When LiBF4 (P3121) is measured, the density is 1.967 g/cm³. With DFT-r2SCAN, we obtain for tetragonal LiBF4 (I41/amd, No. 141) a density of 2.72 g/cm³, an energy above competing phases of 36 meV/atom and a cohesive energy of 5.02 eV/atom. Calculations on rhombohedral Ag3BO3 (R32, No. 155) with DFT-r2SCAN yield a density of 6.79 g/cm³, an energy above competing phases of 58 meV/atom, a cohesive energy of 4.30 eV/atom and a states at Fermi level of 0.14 per eV per atom. With DFT-r2SCAN, we obtain for gamma-Li3PS4 a density of 1.90 g/cm³, an energy above competing phases of -27 meV/atom and a cohesive energy of 3.57 eV/atom. Calculations on orthorhombic CaYAs (Pnma, No. 62) with DFT-PBE yield a density of 4.21 g/cm³, an energy above competing phases of 217 meV/atom, a cohesive energy of 3.85 eV/atom and a states at Fermi level of 0.48 per eV per atom. Calculations on monoclinic Ho2CoPa4O14 (C2/m, No. 12) with r2SCAN+U yield a density of 9.69 g/cm³ and an energy above competing phases of -2 meV/atom. Calculations on rhombohedral NaBi(BO3)2 (R-3, No. 148) with DFT-r2SCAN yield a density of 5.08 g/cm³, an energy above competing phases of 28 meV/atom and a cohesive energy of 5.23 eV/atom. With DFT-r2SCAN, we obtain for orthorhombic Na4Ca4La2O9 (Cmmm, No. 65) a density of 3.88 g/cm³, an energy above competing phases of 12 meV/atom and a cohesive energy of 5.20 eV/atom. Calculations on vacancy-ordered double perovskite Cs2PdBr6 with r2SCAN+rVV10 yield a density of 4.78 g/cm³, an energy above competing phases of -55 meV/atom and a cohesive energy of 2.83 eV/atom. Calculations on monoclinic (HF)4(ClF) (P21, No. 4) with r2SCAN+D4 yield a density of 2.05 g/cm³ and an energy above competing phases of 20 meV/atom. In the lab, PbCl2 (Pnma) shows a cohesive energy of 797.8 kJ/mol (298.15 K, atomisation enthalpy at 298 K). In the lab, PbCl2 (cotunnite, Pnma) shows a density of 5.8 g/cm³. Calculations on hexagonal PbCl2 (P-62m, No. 189) with r2SCAN+rVV10 yield a density of 6.15 g/cm³, an energy above competing phases of 19 meV/atom and a cohesive energy of 3.35 eV/atom. Calculations on trigonal Ba3Hg2O5 (P-3m1, No. 164) with r2SCAN+rVV10 yield a density of 6.53 g/cm³, an energy above competing phases of 5 meV/atom and a cohesive energy of 4.24 eV/atom. Calculations on CsVO2Cl2 (Pnma) with DFT-r2SCAN yield a density of 2.95 g/cm³, an energy above competing phases of 17 meV/atom and a cohesive energy of 4.44 eV/atom. In the lab, BaICl (Pnma) shows a density of 4.6 g/cm³ (Eu-doped). Calculations on BaICl (P4/nmm) with DFT-r2SCAN yield a density of 4.60 g/cm³, an energy above competing phases of -35 meV/atom and a cohesive energy of 4.09 eV/atom. Calculations on GaCr4Se8 (Imm2) with DFT-PBE yield a density of 5.30 g/cm³, a cohesive energy of 3.62 eV/atom and a states at Fermi level of 0.52 per eV per atom. With DFT-r2SCAN, we obtain for orthorhombic LiBaSb (Pnma, No. 62) a density of 4.75 g/cm³, an energy above competing phases of 10 meV/atom and a cohesive energy of 3.19 eV/atom. Experiment gives HgIn2S4 (Fd-3m) a density of 5.815 g/cm³ (spinel, calculated from lattice parameter, X-ray density). With r2SCAN+rVV10, we obtain for cubic HgIn2S4 (Fd-3m, No. 227) a density of 5.74 g/cm³, an energy above competing phases of -32 meV/atom and a cohesive energy of 3.27 eV/atom.